First-principles data

With PBEsol, we obtain for LaNi2O4 in C2/c (remark: doubtful: it relaxed to a cell whose proportions differ from the given one's by over 8%) an electronic density of states near the Fermi level (within about 0.4 eV) of 0.611 states/eV per atom, an electron spin polarization in an energy window around EF of -50.61 % and a maximum spin magnetic moment on a single atom of 0.399 μB.
With HSE06+D3(BJ), we obtain for W3TaS2Se4Te2 in P3m1 (P3m1 ordered phase, 8% dissimilar pairs) an electronic density of states near the Fermi level (within about 0.4 eV) of 0.141 states/eV per atom.
Calculations on In5B2N5P2 in R3m with r2SCAN-L yield an electronic density of states near the Fermi level (within about 0.4 eV) of 0.204 states/eV per atom.
With r2SCAN, we obtain for a neutral Ni-on-Ag antisite in CoNi2AgAl4 in P4/mmm (32-atom cell) an electronic density of states near the Fermi level (within about 0.4 eV) of 0.337 states/eV per atom, an electron spin polarization in an energy window around EF of -12.04 % and a maximum spin magnetic moment on a single atom of 1.154 μB.
With r2SCAN, we obtain for molybdenum substituting for tungsten (Mo(W)) (next to 8 V) in V5W4 in P-3m1 (1/16 substitution) an electronic density of states near the Fermi level (within about 0.4 eV) of 0.960 states/eV per atom.
Calculations on the neutral oxygen vacancy (V(O)) in GdSnO in P4/nmm (24 atoms per supercell) with PBEsol (remark: doubtful) yield an electronic density of states near the Fermi level (within about 0.4 eV) of 0.598 states/eV per atom and a net magnetic moment of the simulation cell (spin only) of 56.8 μB.
Calculations on a neutral indium antisite on the tellurium site (In(Te)) in In2Te in P-3m1 (54 atoms per supercell) with HSE06 yield an electronic density of states near the Fermi level (within about 0.4 eV) of 0.259 states/eV per atom.
With r2SCAN+SOC, we obtain for cadmium substituting for aluminum (Cd(Al)) in BaCuZnAl in R3m (1/8 substitution) an electronic density of states near the Fermi level (within about 0.4 eV) of 0.518 states/eV per atom.